DFT results

r²SCAN gives C2Hf3N2Ta [No. 166] a transparency bandwidth above the lowest plasmon energy of 0.00 eV, a width of the photon-energy interval showing hyperbolic behaviour of 0.00 eV, a chroma of 55, a L* of 86, a redness (a*) of 0.00 and a CIELAB yellow-blue coordinate b* of 55.

r2SCAN+rVV10 predicts that GeTeTh [No. 139] has a transparency bandwidth above the lowest plasmon energy of 0.00 eV, a width of the photon-energy interval showing hyperbolic behaviour of 0.64 eV, a chroma of 9, a L* of 68.8, a redness (a*) of -2 and a CIELAB yellow-blue coordinate b* of -9.